We ran HSE06 + spin-orbit coupling on mobile holes (h⁺) in LaP3O9 (lanthanum metaphosphate) (C222_1) and found that its Seebeck coefficient at 600 K (doping 1e+18 per cm³) is 771 μV/K, its Seebeck coefficient at 600 K (doping 1e+19 per cm³) is 573 μV/K, its Seebeck coefficient at 600 K (doping 1e+20 per cm³) is 374 μV/K and its Seebeck coefficient at 600 K (doping 1e+21 per cm³) is 172 μV/K.

When mobile holes (h⁺) in BiAlO3 (R3m) is calculated with HSE06 + spin-orbit coupling, the Seebeck coefficient at 600 K (doping 1e+18 per cm³) is 780 μV/K, the Seebeck coefficient at 600 K (doping 1e+19 per cm³) is 582 μV/K, the Seebeck coefficient at 600 K (doping 1e+20 per cm³) is 388 μV/K and the Seebeck coefficient at 600 K (doping 1e+21 per cm³) is 214 μV/K.